formula & space group & method & remark & result \\
\hline
orthorhombic Fe$_2$ScC$_2$ & Fddd, orthorhombic & r²SCAN & - & EFG V$_{zz}$ (C) -1.91 ×10²¹ V/m²; asymmetry parameter η of the C EFG tensor 0.75 \\
monoclinic Sc$_4$Sb$_2$AsS & P2/m, monoclinic & r²SCAN & - & theoretical electronic band gap 0.00 eV \\
MgHfPt6 & P4/mmm & r²SCAN & metallic, and in good metals electrons carry most of the heat & Pugh's ratio B/G 2.30; longitudinal sound velocity 4.42 km/s; shear wave velocity 2.32 km/s; average sound speed v$_{avg}$ 2.59 km/s; Debye temperature θ$_D$ 309 K; κ$_L$,min 0.81 W/mK \\
rhombohedral Au$_2$Pt$_3$ & R$\bar{3}$m, rhombohedral & r²SCAN & - & shear modulus 43 GPa; Young modulus 121 GPa \\
orthorhombic ZnAg$_5$Sr$_6$ & Cmmm, orthorhombic & r²SCAN & - & resistivity–mean free path product along the worst axis 13.8 ×10⁻¹⁶ Ω m² \\
orthorhombic Fe$_2$CuCsSe$_4$ & Pma2, orthorhombic & r²SCAN & - & theoretical min. direct gap 0.98 eV \\
2H-tungsten diselenide & - & r²SCAN & - & Fröhlich coupling constant α$_h$ 0.017; electron Fröhlich coupling constant 0.013 \\
hexagonal vanadium disulfide & P$\bar{6}$m2, hexagonal & r2SCAN+rVV10 & - & conduction-band effective mass 1.80 m_e \\
triclinic C$_5$H$_{10}$Cl$_3$MoO$_2$ & P$\bar{1}$, triclinic & r2SCAN+rVV10 shifted to the HSE06 gap & - & index of refraction at 589 nm along a principal axis tilted 14° from a 1.75; n(589 nm) at 20° from c 1.79; refractive index at 589 nm in a direction 34° from the b axis 1.85 \\
orthorhombic Ti$_6$ZnN$_4$ & Cmcm, orthorhombic & r²SCAN & - & Zn 3d orbital occupancy per atom 9.9; occupied Zn 3d band center relative to the Fermi level -7.58 eV; Ti 3d orbital occupancy per atom 2.7; occupied Ti 3d band center relative to the Fermi level -2.90 eV; N 2p orbital occupancy per atom 4.2; occupied N 2p band center relative to the Fermi level -5.48 eV \\
interface between TaSi$_2$ and ZnO(0001) & - & r²SCAN & - & interface energy -0.57 J/m² \\
BaZn(BO3)F & P-6 & r²SCAN & - & shear modulus 32 GPa; Young modulus 86 GPa \\